Simulation summary

AlTeBr3Cl4 in P-3 by r2SCAN+D4 → calculated density 3.14 g/cm³, energy above the lowest-energy combination of other phases 21 meV atom⁻¹
BiCl3 in P21/c by r2SCAN+D4 → calculated density 4.39 g/cm³ [experiment: BiCl3 (Pna21): density = 4.75 g/cm³ (given as specific gravity)]